Calculated properties

crystal, symmetry, case, theory, result
Ba3Mg4Si4, No. 71, -, r2SCAN meta-GGA, elastic shear modulus 34.4 GPa; Young's modulus E 82.6 GPa; transverse contraction ratio 0.20; density ρ 3.61 g/cc; bulk modulus B 45.7 GPa; universal anisotropic index 0.12
Mg2CuAgBi2, Pm, -, r2SCAN meta-GGA, mean net atomic charge of Mg from Bader analysis 1.56 e; mean net atomic charge of Cu from Bader analysis -0.70 e; mean net atomic charge of Ag from Bader analysis -0.94 e; mean net atomic charge of Bi from Bader analysis -0.74 e
Ca2ZnMoO6, No. 146, -, r2SCAN meta-GGA, heat capacity per unit mass at constant volume and 298 K 0.584 J g⁻¹ K⁻¹
LaAuZn2, No. 63, -, r2SCAN meta-GGA, formation energy -0.58 eV atom⁻¹
KBa2PaSe5, No. 71, -, r²SCAN+rVV10, energy offset between the first and second valence bands 0.41 eV
Ta2Ru5CuB2, No. 127, -, r2SCAN meta-GGA, principal component of the electric field gradient at the tantalum site 10.5 ×10²¹ V/m²; asymmetry parameter η of the Ta EFG tensor 0.33; unsigned quadrupole coupling constant (QCC) of Ta 806 MHz; Ta NQR frequency ν_NQR (highest line) 171 MHz; principal component of the electric field gradient at the copper site 0.40 ×10²¹ V/m²; asymmetry parameter η of the Cu EFG tensor 0.00
La2Co2In, No. 55, -, r2SCAN meta-GGA, total magnetic moment per atom 0.00 μ_B/atom
LaY2Au6, No. 71, -, r2SCAN meta-GGA, interband imaginary permittivity ε″ at 0.5 eV 69; interband imaginary permittivity ε″ at 0.75 eV 43; interband imaginary permittivity ε″ at 1 eV 31; interband imaginary permittivity ε″ at 1.25 eV 27; interband imaginary permittivity ε″ at 1.5 eV 16; interband imaginary permittivity ε″ at 2 eV 10
C12H17OP, No. 4, -, HSE06 hybrid DFT, calculated band gap 5.04 eV
YNiC, No. 131, -, r2SCAN meta-GGA, formation energy -0.47 eV atom⁻¹
GeSiTe3, No. 148, temperature: 300, r²SCAN+rVV10, lattice thermal conductivity along [001] at 300 K obtained by solving the BTE with r2SCAN force constants 0.44 W/m·K
CaHAsO4, No. 13, -, r2SCAN meta-GGA, occupation n_2p per O atom 5.1; centroid of the occupied O 2p PDOS (E_VBM = 0) -2.42 eV